Simulation summary

| compound | symmetry | case | functional | cleavage energy [J/m²] |
|---|---|---|---|---|
| MoReS4 | Pm | sheet, 1 layer | PBE+D3(BJ) | 0.58 |
| PtS2 | P-3m1 | sheet, 3 layers | PBE+D3(BJ) | 0.62 |
| ordered InTe0.5Se0.5 | R3m | free-standing 2D crystal, 1L nanosheet | PBE+D3(BJ) | 0.31 |
| orthorhombic AgF2 | - | free-standing 2D crystal, 1L nanosheet | PBE+D3(BJ) | 0.54 |
| TaS2 | R-3m | free-standing 2D crystal, N = 2 layers | PBE+D3(BJ) | 0.56 |
| Mo3S4Te2 | Cm | sheet, 2 layers | MACE-MPA-0+D3(BJ) (machine-learned potential) | 0.55 |
| alpha-GeS | - | free-standing 2D crystal, N = 4 layers | rev-vdW-DF2 | 0.52 |
| orthorhombic TlI | - | free-standing 2D crystal, N = 4 layers | rev-vdW-DF2 | 0.33 |
| Hf3SnSe2S6 | C2/m | free-standing 2D crystal, 1L nanosheet | MACE-MPA-0+D3(BJ) (machine-learned potential) | 0.41 |
| Hg2SiO4 | Fddd | free-standing 2D crystal, N = 2 layers | MACE-MPA-0+D3(BJ) (machine-learned potential) | 0.70 |
| 3R-MoSSe | - | free-standing 2D crystal, N = 2 layers | rev-vdW-DF2 | 0.51 |
| Hf3Se5S | P31m | free-standing 2D crystal, N = 2 layers | r2SCAN+D3(BJ) | 0.34 |
| ZrSn3Se8 | P-3m1 | sheet, 1 layer | r2SCAN+D3(BJ) | 0.31 |
| TiSn2S3Se3 | R3 | free-standing 2D crystal, N = 2 layers | r2SCAN+D3(BJ) | 0.32 |
| NbOI2 | C2 | sheet, 2 layers | PBE+D3(BJ) | 0.30 |
| MoSTe | R3m | free-standing 2D crystal, 1L nanosheet | DFT-LDA | 0.34 |